First-principles data

When Bi3In4Mg2 in #2 is calculated with r2SCAN+rVV10, the compression modulus is 39 GPa.
We ran r2SCAN with HSE06 band edges on the Ta vacancy in O26Si4Sr3Ta6 in #189 (remark: further charges may be stable) and found that its number of unpaired electrons per defect of charge +3 is 2, its number of unpaired electrons per defect of charge +2 is 1, its number of unpaired electrons per defect of charge 0 is 1 and its number of unpaired electrons per defect of charge -5 is 0.00.
When FeTi8Zn3 in #123 is calculated with DFT-r2SCAN, the modulus of rigidity is 62.8 GPa, the modulus of elasticity is 162 GPa, the Poisson's ratio (μ) is 0.29, the crystallographic density Dx is 5.65 g cm⁻³, the hydrostatic bulk modulus is 130 GPa and the AU is 1.5.
We ran DFT-r2SCAN on Zr2Ni2Zn3 in C2/m and found that its magnitude of e²qQ/h at the Ni site is 14.3 MHz and its frequency of the uppermost Ni NQR line is 7.19 MHz.
When In2Rh3Tb in #164 is calculated with DFT-r2SCAN, the compression modulus is 150 GPa.
When MnP-type palladium monosilicide (-3.6% [001] uniaxial strain) is calculated with DFT-HSE06, the computed bandgap energy is 0.0 eV. Measurements on unstrained PdSi (B31, Pnma) find a band gap of 0 eV (a metal, no gap).
When CuHfSn2 in #129 is calculated with DFT-r2SCAN, the absorption cross section per unit volume of a small sphere in water from 400 to 700 nm is 11 μm²/μm³ and the absorption cross section per unit volume of a small sphere in water from 700 to 1350 nm is 5.2 μm²/μm³.
We ran DFT-r2SCAN on BaBiLaO4 in #74 and found that its compression modulus is 95 GPa.
We ran DFT-r2SCAN on AuInSn in Pnma and found that its absorption cross section per unit volume of a small sphere in water from 400 to 700 nm is 11 μm²/μm³ and its absorption cross section per unit volume of a small sphere in water from 700 to 1350 nm is 3.4 μm²/μm³.
We ran GAM on pyrochlore indium disilicate (under biaxial strain of +2% in the (001) plane) and found that its mh* (harmonic average over directions) is 1.715 m₀, its E_strained − E_unstrained is 9.695 meV per atom and its mean in-plane normal stress in the tension-positive convention is 8.160 GPa.
We ran DFT-r2SCAN on Ag3LaNi2 in #191 and found that its DOS at the Fermi level is 0.34 per eV per atom.
We ran DFT-PBEsol on Al2TaW in #6 and found that its electronic density of states near the Fermi level (within about 0.2 eV) is 0.395 states/eV per atom, its average electron speed at the Fermi level is 5.294 10⁵ m/s, its Hill shear modulus is 81.89 GPa, its modulus of elasticity (Hill average) is 213.7 GPa, its direction-averaged ωp is 4.632 eV and its bulk resistivity × MFP, directional mean is 13.79 10⁻¹⁶ Ω m².